Formula  Symmetry  Functional  Remark  Result
PdCuF₄  P2₁/c, #14  DFT (r2SCAN)  the magnetic order is undecided  total spin moment 1.00 μB per formula unit
VZrHfS₆  P312, #149  DFT-LDA  another spin order may be lower  net moment per formula unit 1.01 μB
InCu₂Er  Fm3̄m, #225  hybrid DFT (HSE06)  other calculations of this phase find no net moment  total magnetization per formula unit 3.04 Bohr magnetons
W2Si3As3S4  P-6  r2SCAN+D4  -  net magnetic moment 0.00 μB per formula unit
MgCa₂TeO₆  P2₁/c, #14  DFT (PBE)  -  total spin moment per formula unit 0.00 μB
PdNiCo₂  P2₁/m, #11  DFT (PBEsol)  another spin order may be lower  magnetic moment per formula unit 4.41 μB
ScNa₃Br₆  P2₁/c, #14  hybrid DFT (HSE06)  -  net moment per formula unit 0.00 μB
FeNbSb  F4̄3m, #216  HSEsol  -  magnetic moment per formula unit 0.00 μB
Cd₄OHBrCl₄F₂  R3̄m, #166  HSE06+D3  -  total spin moment per formula unit 0.00 μB
Mn₈Ca₇Si₁₇O₄₈  P1, #1  r2SCAN+U  -  net moment per formula unit 0.00 μB
TcNbO₄  Pbcn, #60  DFT (r2SCAN)  -  total spin moment per formula unit 0.00 μB
La₂PbF₂  P3̄m1, #164  DFT (r2SCAN)  -  total magnetic moment 0.00 μB/formula unit
SrEuO₂  P2/m, #10  DFT-LDA  another spin order may be lower  magnetic moment per formula unit 6.93 μB
Al₆Cd₄O₁₂Te  I4̄3m, #217  DFT (r2SCAN)  -  magnetic moment 0.00 μB per formula unit
Mn₆GdCe₂Si₆  Fmmm, #69  DFT (PBEsol)  another spin order may be lower  total magnetic moment 17.64 μB per formula unit
YTiSbO6  Pna21  DFT (r2SCAN)  -  magnetic moment 0.00 μB per formula unit
Zn₅Mn₂  C2/c, #15  DFT (r2SCAN)  -  magnetic moment 0.00 μB per formula unit
Zn₃OsHo₄  P4/mmm, #123  DFT (r2SCAN)  4f moments left out  magnetic moment per formula unit 0.00 μB
orthoferrite FeSmO₃  Pnma, #62  RPBE  in its own antiferromagnetic order; 4f moments left out  magnetic moment 0.00 μB/formula unit
MnGeTeO₆  P2₁, #4  r2SCAN+U+rVV10  -  magnetic moment per formula unit 0.00 μB
Sn₁₅Zn₁₆OsSb₁₆P₁₆  P1, #1  r2SCAN+rVV10  -  net magnetisation 0.00 μB per formula unit
Ba16LaMn7O32  C2/m  r2SCAN+U  the magnetic order is undecided  total spin moment 0.00 μB/formula unit
Tl₂HF₃  Immm, #71  rev-vdW-DF2  -  total spin moment per formula unit 0.00 μB
AgRhLi₂  Fm3̄m, #225  DFT (r2SCAN)  -  net magnetisation 0.00 μB per formula unit